DFT results

compound & space group & method & computed band gap [eV] \\
\hline
tetragonal Al₂IrO₆ & P4₂/mnm, no. 136 & r2SCAN & 0.00 \\
rhombohedral PtFe₃ & R3̄m, no. 166 & HSE12s & 0.00 \\